Calculated properties

trigonal Br6 Li1 Mn1 Tl1 in P312; r2SCAN+U+rVV10; average spin moment per Mn atom including induced moments: 5 Bohr magnetons